DFT results

Within r²SCAN+rVV10, Al2BiAs (No. 122) is found to have a unit cell volume of 429.4 Å³, a number of atoms in the cell of 16 and a volume per atom of 26.84 Å³.
Within DFT-PBEsol, Ti3TaGe2 (P2/m) is found to have a unit cell volume of 93.77 Å³ and a number of atoms in the cell of 6.
Within DFT (r2SCAN), Co3RhIr4 (No. 51) is found to have a unit cell volume of 209.3 Å³, a number of formula units Z of 2 and a volume per atom of 13.08 Å³.
Ca15PbHfO3(SeO3)15 (No. 1) was studied in DFT-PBEsol, where its unit cell volume (Z = 1) equals 1115 Å³.